With vdW-DF2, we obtain for the SrLa7 (100) surface in Immm (9.2 Å thick film) (remark: doubtful: it includes the strain energy of another functional's geometry) a specific surface energy of 0.85 J m-2. Calculations on Sr2MgPt7P3 in I-4m2 with r2SCAN meta-GGA yield a reflectance (λ = 450 nm) of 46 %, a reflectance (λ = 550 nm) of 54 %, a reflectance (λ = 633 nm) of 57 % and a reflectance (λ = 650 nm) of 59 %. With r2SCAN+rVV10, we obtain for K2NiF4-type Rb2ZnF4 a magnetic moment per atom of 0.00 μB/atom. Calculations on ZnInAlS4 in I-4 (-3% equibiaxial strain in (100)) with r2SCAN meta-GGA yield a lowest zone-center optical phonon frequency (negative if imaginary) of 91.88 cm^-1, a mean high-frequency relative permittivity of 5.205 and a n_∞ (orientational average) of 2.281. Calculations on ScAl(BO3)2 in R-3 with r2SCAN+rVV10 yield a volume of 8.8 A^3/atom. With DFT (PBEsol), we obtain for CaWO4 in P2/c (-0.8% equibiaxial strain in (100)) a static dielectric constant κ of 14.9. Experimentally, unstrained CaWO4 (I41/a) has a static permittivity of 10 (ceramic, microwave frequency, sintered 1150 C). Calculations on CsKLi2Se2 in P4mm with r2SCAN + spin-orbit coupling yield a hole-band spin splitting of 0.00 meV, a SOC-induced conduction-band spin splitting of 0.00 meV and a CB spin-splitting coefficient α of 0.07 eV Å. Calculations on TaW5Mo2 in Pbam with r2SCAN meta-GGA yield a resistivity–mean free path product along the worst axis of 11.0 ×10⁻¹⁶ Ω m².